* KYb(BH₄)₄ (space group C2/c): r²SCAN bulk/shear modulus ratio 1.78, longitudinal elastic wave velocity (vl) 2.41 km s⁻¹, transverse sound velocity 1.37 km s⁻¹, mean sound velocity vm 1.52 km s⁻¹, Debye temperature θD 202 K, theoretical minimum κL 0.57 W/(m K)
* FeSn(0001) deposited on InSb(111)A: r2SCAN+rVV10 minimum atom–atom distance between film and substrate 2.65 Å, interface dipole potential step ΔV 0.83 eV
* La7PdPt4 (space group Cm): r²SCAN C11 84.6 GPa, C12 51.5 GPa, C13 41.6 GPa, C22 89.7 GPa, C23 38.7 GPa, C33 75.3 GPa
* ordered Sr₀.₅Ca₀.₅As (space group P6̄2m), at 300 kelvin: r2SCAN+rVV10 κL ∥ a (within one 100 nm grain) 2.5 W/(m K), intragranular κ_lat along the b axis (grain size 100 nm) 2.5 W/(m K), phonon thermal conductivity in the c direction inside one 100 nm grain 2.7 W/(m K)
* SrAsH (space group P2₁/m), -0.8% (010) biaxial strain: PET-OMAD-S (machine-learned potential) atomic volume 21 Å^3/atom
* Ba₃Au₂Zn₂As₄ (space group C2/m): PET-MAD-S 1.6+D3(BJ) (machine-learned potential) atomic volume 26 Å^3/atom
* K₃Ta₂PO₉ (space group P3̄m1): GGA-PBEsol lowest ω_opt(Γ) (< 0 if imaginary) 162.9 1/cm, one-third of the trace of the high-frequency dielectric tensor 5.121, long-wavelength index of refraction (isotropic average) 2.263, ne − no -0.004
* CoPtSi₄ (space group P4/mmm), P = 9 GPa: LAK atomic volume 14 Å^3/atom
* Cd₃BeTe₄ (space group P4̄3m): HSE computed minimum direct band gap 2.03 eV, ρ 5.61 g/cm3, formation energy with respect to competing phases 37 meV/atom
* ordered Hf₀.₇₅Zr₀.₂₅Rh (space group R3̄m): r²SCAN real part of the dielectric constant at a wavelength of 633 nm -7.0, dielectric loss factor ε″ at 633 nm wavelength 15
* Na₂La₂SbCl₅ (space group I4/mmm), P = 1 GPa: PBE0-1/3 computed electronic band gap 1.4 eV
* Cs₃SbS₃ (space group P2₁3): r2SCAN+rVV10 energy above hull (E_hull) 0.0 meV/atom, E_coh per atom 3.24 eV atom⁻¹, ρ 3.84 g/cm3, formation energy E_f calculated with spin–orbit coupling (SOC) -1.191 eV atom⁻¹
* ScCo₄Ru (space group F4̄3m): r²SCAN occupation n_3d per Sc atom 2.0, EF-referenced center of mass of the occupied Sc 3d partial DOS -2.44 eV, occupation n_3d per Co atom 7.7, EF-referenced center of mass of the occupied Co 3d partial DOS -2.89 eV, occupation n_4d per Ru atom 7.4, EF-referenced center of mass of the occupied Ru 4d partial DOS -2.45 eV
* C18H13FO2 (space group P21): r2SCAN+rVV10 E_f -0.2 eV atom⁻¹
* ScAu2Zn2Ga2 (space group R-3m): r²SCAN bare intraband plasma frequency ħω_p 5.05 eV, lowest unscreened intraband plasma energy over electric-field directions 4.91 eV, energy of the lowest-lying plasmon 13.80 eV, localized surface plasmon resonance quality factor −ε1/ε2 at 633 nm 0.27, solar-weighted absorptance of an optically thick sample 41 %, light transmittance τv of a 10 nm layer 28 %
* Ruddlesden-Popper Ba₂SnO₄ (space group I4/mmm), +1.6% (001) biaxial strain: r²SCAN lowest ω_opt(Γ) (< 0 if imaginary) 85.90 1/cm, one-third of the trace of the high-frequency dielectric tensor 3.995, long-wavelength index of refraction (isotropic average) 1.999, ne − no 0.028
* Li₂BaGeTe₄ (space group I4̄2m): r2SCAN+rVV10 unsigned quadrupole coupling constant (QCC) of Ba 8.35 MHz, highest zero-field quadrupole resonance frequency of the Ba nuclei 4.17 MHz, Vzz at the Ge nucleus 0.67 ×10²¹ V/m², Ge quadrupolar asymmetry parameter ηQ 0.00, unsigned quadrupole coupling constant (QCC) of Ge 3.17 MHz, highest zero-field quadrupole resonance frequency of the Ge nuclei 0.529 MHz
* CaLaPd4Ge2 (space group P-6m2): r²SCAN Pd–Ge nearest-neighbor distance 2.59 Å, Ca–Pd nearest-neighbor distance 2.98 Å, La–Pd nearest-neighbor distance 3.07 Å
* AgCuZnSiTe₄ (space group I4̄), Sr(Ag) center: r2SCAN+rVV10 with HSE06 band edges transition level ε(+1/0) measured from the VBM 0.97 eV, transition level ε(+1/0) measured down from the CBM 0.01 eV
* Ti₃Se₄(101̄0) deposited on cubic HfO₂(110): r2SCAN+rVV10 with HSE06 band edges (remark: this method failed a lab check: a barrier's change between two metals on one substrate) Schottky barrier to the conduction band 1.38 eV, Schottky barrier to the valence band 4.06 eV
* FrCrF₄ (space group P6̄2m): HSE computed minimum direct band gap 5.04 eV, computed band gap with SOC 5.03 eV
* AgIn3As2S2 (space group P-4m2): PET-MAD-S 1.6 (machine-learned potential) atomic volume 26 Å^3/atom
* In₂TeSe₄ (space group P1̄): r2SCAN+rVV10 computed minimum direct band gap 0.33 eV
* Cs2RbMn2Br7 (space group I4/mmm): HSE largest sphere-integrated Mn moment magnitude 4.52 μ_B
* C₈H₁₂I₂ (space group C2/c): r2SCAN+rVV10 shifted to the HSE06 gap n(589 nm) at 43° from c 1.82, refractive index at 589 nm for light polarized at 38° to a 1.90, index of refraction for b-polarized light (589 nm) 1.96
* RuRhGaSi (space group F4̄3m): r²SCAN computed electronic band gap 0.0 eV
* NaCuZrS3 (space group Cmcm), self-trapped hole: r²SCAN (remark: no self-trapped carrier was found) energy gain upon self-trapping 0.00 eV
* RhSF (space group P3m1), Cl(F) center, at the allowed chemical potentials that minimize its formation energy: r2SCAN+rVV10 with HSE06 band edges midgap formation energy 0.39 eV
* Ti₂TaW₂C₅ (space group R3̄m): r²SCAN atomic volume 11 Å^3/atom
* CuGa₀.₁₂₅B₀.₈₇₅S₂ (space group I4̄2d), chemically disordered alloy: r²SCAN mixing enthalpy 16.5 meV/atom, ΔH_mix/[x(1 − x)] 0.603 eV per shared site, ρ 4.15 g/cm3, excess volume relative to Vegard's law 0.0 %
* Sr₃Pd₇Al₂ (space group R3̄m): r²SCAN Pd–Al nearest-neighbor distance 2.49 Å, first-neighbor distance r(Pd–Pd) 2.81 Å, Sr–Al nearest-neighbor distance 3.28 Å, Sr–Pd nearest-neighbor distance 3.28 Å
* Ba₂PdCu (space group R3m): r2SCAN+rVV10 shear modulus 7 GPa, modulus of elasticity in tension 18 GPa